r2SCAN gives Nb2Mo (I4/mmm) a number of 4d electrons per niobium atom in filled states of 4.2, a normalized first moment of the occupied Nb 4d projected density of states about EF of -1.88 eV, a number of 4d electrons per molybdenum atom in filled states of 5.3 and a normalized first moment of the occupied Mo 4d projected density of states about EF of -1.93 eV.
HSE06 predicts that K1 S3 Sb1 (P21, No. 4) has a calculated Eg of 2.47 eV.
r2SCAN with HSE06 band edges predicts that N_As in As1 Au1 Ge1 (C2, No. 5) (at the defect's most favorable μ limit) has a formation energy with the Fermi level at midgap of 2.93 eV.
MS2 predicts that V_Zn^0 (site 1 of 2) in Cd3 Mg3 S8 Zn2 (P-4, No. 81) (32-atom simulation cell) has a cell spin magnetic moment of 2 Bohr magnetons and a largest single-site spin moment (m_max) of 0.285 Bohr magnetons.
r2SCAN gives Mn1 Rh6 Ti1 (P4/mmm, No. 123) a G-modulus of 125 GPa, a Young's modulus of 318 GPa, a Poisson ratio (ν) of 0.27, a D_calc of 10.8 g/cm3, an inverse volume compressibility of 234 GPa and an elastic anisotropy (universal index) of 0.62.
r2SCAN gives Ir1 La2 Sn2 (C2/m, No. 12) a number of 5d electrons per lanthanum atom in filled states of 2.0, a normalized first moment of the occupied La 5d projected density of states about EF of -2.23 eV, a number of 4f electrons per lanthanum atom in filled states of 0.2, a normalized first moment of the occupied La 4f projected density of states about EF of -1.51 eV, a number of 5d electrons per iridium atom in filled states of 8.1 and a normalized first moment of the occupied Ir 5d projected density of states about EF of -2.43 eV.
r2SCAN predicts that V_Zr^0 in Co2 In1 Zr2 (P4/mbm, No. 127) (at the Zr-rich extreme) (remark: ends as Co on Zr's site beside a vacancy of Co) has a ΔEf of 3.39 eV.
WC predicts that O8 Pb2 Sr1 V2 (R-3m, No. 166) (remark: doubtful: it includes the strain energy of another functional's geometry) has an E_f of -2.36 eV/atom.